First-principles data

According to PBEsol, Be3CdZn2Se6 in P3m1 has a lowest q = 0 optical phonon frequency ν_opt (minus sign if imaginary) of 28.96 cm-1, an ε_∞ (isotropic average) of 6.783, a directionally averaged lattice thermal conductivity κ_L at 300 K of 6.664 W m⁻¹ K⁻¹, a lattice thermal conductivity κ_⊥ (normal to c) at 300 K of 8.730 W m⁻¹ K⁻¹, a direction-averaged lattice contribution to the thermal conductivity at 300 K with every element isotopically pure of 7.161 W m⁻¹ K⁻¹ and a long-wavelength refractive index n_∞ averaged over polarisation directions of 2.604.
According to r2SCAN, Ca2NCl in R-3m, No. 166 has a lowest q = 0 optical phonon frequency ν_opt (minus sign if imaginary) of 132.7 cm-1, a directionally averaged lattice thermal conductivity κ_L at 300 K of 7.402 W m⁻¹ K⁻¹, a lattice thermal conductivity κ_⊥ (normal to c) at 300 K of 9.076 W m⁻¹ K⁻¹, a lattice contribution to the c-axis thermal conductivity at 300 K of 4.053 W m⁻¹ K⁻¹ and a direction-averaged lattice contribution to the thermal conductivity at 300 K with every element isotopically pure of 7.714 W m⁻¹ K⁻¹.
At the PBEsol level, α-V2O5 in Pmmn, No. 59 (-1% biaxial strain in the (001) plane) shows a lowest q = 0 optical phonon frequency ν_opt (minus sign if imaginary) of 63.25 cm-1, an ε_∞ (isotropic average) of 5.284 and a long-wavelength refractive index n_∞ averaged over polarisation directions of 2.299. Experiment gives unstrained V2O5 (Pmmn) an electronic permittivity of 4 and a refractive index of 2.42.
At the r2SCAN level, Ga4Al2N3P3 in C222 shows a lowest q = 0 optical phonon frequency ν_opt (minus sign if imaginary) of 120.8 cm-1.
At the PET-OMat-S (machine-learned potential) level, SrFe2Sb2 in P-3m1 shows a lowest q = 0 optical phonon frequency ν_opt (minus sign if imaginary) of 53.12 cm-1.
According to PET-OMAD-S (machine-learned potential), SnCdPb2Te4 in P4mm, No. 99 (-2.4% biaxial strain in the (110) plane) has a lowest q = 0 optical phonon frequency ν_opt (minus sign if imaginary) of -29.13 cm-1.
According to HSE12, Cr7V in P4/mmm, No. 123 has a lowest q = 0 optical phonon frequency ν_opt (minus sign if imaginary) of 198.4 cm-1.
According to r2SCAN, W3Hf3Ge2Si in P-62m, No. 189 (on the lattice of Ti3W3Ge2Si) has a lowest q = 0 optical phonon frequency ν_opt (minus sign if imaginary) of 101.9 cm-1.